## Hf2PSe2 (R-3m, rhombohedral)
PBEsol with spin–orbit coupling results
energy below which phonons contribute half of the electrical resistivity at 77 K: 11 meV

## Ba4CaMg3 (Pmmm, orthorhombic)
DFT (r2SCAN) results
energy below which phonons contribute half of the electrical resistivity at 77 K: 6.4 meV

## ZrTiSbP (P63mc)
DFT (r2SCAN) results
energy below which phonons contribute half of the electrical resistivity at 77 K: 20 meV

## As4PS3Sc8 (R-3m, rhombohedral)
DFT (r2SCAN) results
energy below which phonons contribute half of the electrical resistivity at 77 K: 22 meV

## AgS6Ti3 (P-31c, trigonal)
DFT (r2SCAN) results
energy below which phonons contribute half of the electrical resistivity at 77 K: 13 meV

## Hf2V3Ni (R-3m)
PBEsol with spin–orbit coupling results
energy below which phonons contribute half of the electrical resistivity at 77 K: 14 meV

## Hf2In5 (P4/mbm)
DFT (r2SCAN) results
energy below which phonons contribute half of the electrical resistivity at 77 K: 12 meV

## NdRhSi2 (Cmcm, orthorhombic)
DFT (r2SCAN) results
energy below which phonons contribute half of the electrical resistivity at 77 K: 11 meV

## MgNi3B2 (P6422)
DFT (r2SCAN) results
energy below which phonons contribute half of the electrical resistivity at 77 K: 19 meV

## InNb8 (I4/mmm, tetragonal)
DFT (r2SCAN) results
energy below which phonons contribute half of the electrical resistivity at 77 K: 13 meV

## TiSi (Cmcm)
DFT (r2SCAN) results
energy below which phonons contribute half of the electrical resistivity at 77 K: 24 meV